Computed values

| Compound | Symmetry | Case | Functional | Remark | Result | measured |
|---|---|---|---|---|---|---|
| Ag₃VSe₂S₂ | Cmm2 | - | r2SCAN+SOC | The undoped crystal's own electrons and holes change the coefficient by 10 μV/K or more up to 10¹⁸ per cm³ at 600 K and up to 10¹⁹ at 900 K, and the second set's often at heavier doping and lower temperature too. Those values hang on the gap, and on giving electrons and holes the same relaxation time. r2SCAN usually makes a gap too narrow. HSE06 gives these bands a gap of 1.57 eV | relaxation-time-normalized electrical conductivity of the undoped crystal at 600 K 0.0096 ×10¹⁸ per Ω m s; relaxation-time-normalized electrical conductivity of the undoped crystal at 900 K 0.22 ×10¹⁸ per Ω m s | - |
| La₄Sb₂O₉ | P1 | - | r2SCANh | - | E_f -2.9 eV per atom | - |
| KGaSe₂ | I-42d | constrained to the KInSe₂ lattice | HSE06 | - | average electron effective mass 0.32 m₀ | - |
| TaMoN on BeTe(001) | - | - | r2SCAN | - | specific interfacial energy 0.24 J/m2 | - |
| AgCuZnGeTe₄ | I-4 | - | HSE06+SOC | - | average electron effective mass 0.22 m₀ | - |
| Rb₂H₂S | C2/c | - | PBEsol | without LO-TO splitting | highest Γ-point phonon frequency 4005 1/cm | - |
| Rb₂Cd₃Br₈ | C2/m | - | r2SCAN+rVV10 | - | closest Cd–Br contact distance 2.74 Å; closest Rb–Br contact distance 3.33 Å | - |
| 15R-ZnS | R3m | Au substituting for Zn (site 4 of 5), 1 in 15 | r2SCAN+rVV10 | - | calculated maximum gap around the Fermi energy 2.139 eV; calculated energy separation between the highest filled and lowest empty states 0.000 eV | undoped ZnS (β, F-43m): band gap = 3.54 eV (300 K) |
| C4H21NO6 | P21/m | - | r2SCAN+rVV10 | - | formation energy relative to the convex hull 41 meV per atom; atomisation energy per atom 3.85 eV per atom; density 1.23 g/cm^3 | - |
| a-W₅Ir₄Ta | - | - | r2SCAN | a learned potential made the glass | harmonic phonon specific heat at 500 K 0.132 J/(g K); harmonic phonon specific heat at 600 K 0.132 J/(g K) | - |
| Rb₂SiAs₂ | Ibam | - | r2SCAN and r2SCAN+rVV10 | - | high-frequency dielectric constant 5.48; ε_0 − ε_∞ 3.41; index of refraction 2.34; birefringence Δn 0.541; sub-bandgap reflectance 0.161; high-frequency polarizability α_∞ 22.6 Å³ per formula unit | - |
| LiAg2MnCl6 | P1 | - | r2SCAN+U | - | principal EFG component V_zz at the Li site -0.036 ×10²¹ V/m²; asymmetry parameter of the electric field gradient at Li 0.96; magnitude of e²qQ/h at the Li site 0.035 MHz; Li NQR frequency ν_NQR (highest line) 0.020 MHz; principal EFG component V_zz at the Mn site 3.28 ×10²¹ V/m²; asymmetry parameter of the electric field gradient at Mn 0.41 | - |